{"compound": "BaGeF6", "space_group": "R-3m", "system": "p-type carriers", "method": "HSE06+SOC", "highest power factor over relaxation time (300 K) [×10¹⁰ W/(m K² s)]": 8.6, "highest power factor over relaxation time (600 K) [×10¹⁰ W/(m K² s)]": 19, "highest power factor over relaxation time (900 K) [×10¹⁰ W/(m K² s)]": 23}
{"compound": "elpasolite BiNaRb2F6", "system": "conduction electrons", "method": "r2SCAN+SOC", "highest power factor over relaxation time (300 K) [×10¹⁰ W/(m K² s)]": 8.0, "highest power factor over relaxation time (600 K) [×10¹⁰ W/(m K² s)]": 12, "highest power factor over relaxation time (900 K) [×10¹⁰ W/(m K² s)]": 11}
{"compound": "X2-Sc2SiO5", "system": "p-type carriers", "method": "r2SCAN+SOC", "highest power factor over relaxation time (300 K) [×10¹⁰ W/(m K² s)]": 11, "highest power factor over relaxation time (600 K) [×10¹⁰ W/(m K² s)]": 12}
{"compound": "As2O5", "space_group": "P41212", "system": "p-type carriers", "method": "r2SCAN+SOC", "remark": "The holes are so heavy that they may hop rather than move in bands, which the calculation assumes", "highest power factor over relaxation time (300 K) [×10¹⁰ W/(m K² s)]": 6.4, "highest power factor over relaxation time (600 K) [×10¹⁰ W/(m K² s)]": 12, "highest power factor over relaxation time (900 K) [×10¹⁰ W/(m K² s)]": 14}
{"compound": "SnSrSeS", "space_group": "Pmm2", "system": "p-type carriers", "method": "HSE06+SOC", "highest power factor over relaxation time (with a coefficient of at least 100 microvolt per K, 300 K) [×10¹⁰ W/(m K² s)]": 3.4, "highest power factor over relaxation time (with a coefficient of at least 100 microvolt per K, 600 K) [×10¹⁰ W/(m K² s)]": 16, "highest power factor over relaxation time (with a coefficient of at least 100 microvolt per K, 900 K) [×10¹⁰ W/(m K² s)]": 54}
{"compound": "In2S3", "space_group": "I41md", "system": "electrons", "method": "HSE06+SOC", "highest power factor over relaxation time (300 K) [×10¹⁰ W/(m K² s)]": 2.2, "highest power factor over relaxation time (600 K) [×10¹⁰ W/(m K² s)]": 6.0, "highest power factor over relaxation time (900 K) [×10¹⁰ W/(m K² s)]": 11}
{"compound": "rhombohedral BiBaO3", "space_group": "R-3", "system": "conduction electrons", "method": "HSE06+SOC", "highest power factor over relaxation time (300 K) [×10¹⁰ W/(m K² s)]": 6.8, "highest power factor over relaxation time (600 K) [×10¹⁰ W/(m K² s)]": 20, "highest power factor over relaxation time (900 K) [×10¹⁰ W/(m K² s)]": 39}
{"compound": "BaCuSF", "space_group": "P4/nmm", "system": "electrons", "method": "r2SCAN+SOC", "highest power factor over relaxation time (with a coefficient of at least 100 microvolt per K, 900 K) [×10¹⁰ W/(m K² s)]": 18}